{"compound": "Bi15Sc16TaS48", "space_group": "R3, no. 146", "method": "HSEsol", "unit-cell volume (hexagonal axes, Z = 3) [Å³]": 5518, "volume per atom [Å³]": 22.99}
{"compound": "YNi4Ge", "space_group": "Cmmm, no. 65", "method": "HSE06", "unit-cell volume [Å³]": 165.2, "number of formula units Z": 2}
{"compound": "SO3", "space_group": "P21/c, no. 14", "method": "r2SCAN+rVV10", "unit-cell volume [Å³]": 203.2, "number of formula units Z": 4}
{"compound": "Ra3BaPt2", "space_group": "P3m1, no. 156", "method": "r²SCAN", "unit-cell volume [Å³]": 291.8, "number of formula units Z": 1}
{"compound": "Ba2AsSbS6", "space_group": "Fm-3m", "method": "PET-OMAD-S (machine-learned potential)", "unit-cell volume (40 atoms) [Å³]": 960.4, "volume per atom [Å³]": 24.01}
{"compound": "Li2PuMo2O10", "space_group": "P-1, no. 2", "method": "r²SCAN", "unit-cell volume (Z = 1) [Å³]": 225.4, "volume per atom [Å³]": 15.03}
{"compound": "Ni7Cu4Al", "space_group": "Pmmm, no. 47", "method": "r²SCAN", "unit-cell volume (Z = 1) [Å³]": 131.0, "volume per atom [Å³]": 10.92}
{"compound": "CaCu2Si", "space_group": "P63/mmc, no. 194", "method": "PET-OMAD-S (machine-learned potential)", "unit-cell volume (Z = 2) [Å³]": 139.5, "volume per atom [Å³]": 17.44}
{"compound": "Pb2ZrHfO6", "space_group": "Fm-3m, no. 225", "method": "PBE", "unit-cell volume [Å³]": 580.0, "number of formula units Z": 4, "volume per atom [Å³]": 14.50}
{"compound": "InGa3N4", "space_group": "P3m1, no. 156", "method": "r²SCAN", "unit-cell volume [Å³]": 99.04, "number of formula units Z": 1}
{"compound": "CsBa3Sc12Ge4N9", "space_group": "P4/nmm, no. 129", "method": "r²SCAN", "unit-cell volume [Å³]": 1081, "number of atoms in the cell": 58}
{"compound": "La2Y3Rh2", "space_group": "C2/m, no. 12", "method": "r²SCAN", "unit-cell volume [Å³]": 395.6, "number of formula units Z": 2, "volume per atom [Å³]": 28.26}
{"compound": "Cu3VSe4", "space_group": "P-43m, no. 215", "method": "PBEsol", "unit-cell volume (Z = 1) [Å³]": 167.2}
{"compound": "BaEuSi4", "space_group": "P-3m1, no. 164", "method": "PBE+D4+U", "unit-cell volume (6 atoms) [Å³]": 138.1}
{"compound": "BaSrNb2O6", "space_group": "Fm-3m, no. 225", "method": "PBEsol", "unit-cell volume [Å³]": 531.2, "number of formula units Z": 4}
{"compound": "TiNbCo6", "space_group": "P4/mmm, no. 123", "method": "PET-OMat-S (machine-learned potential)", "unit-cell volume (8 atoms) [Å³]": 94.07, "volume per atom [Å³]": 11.76}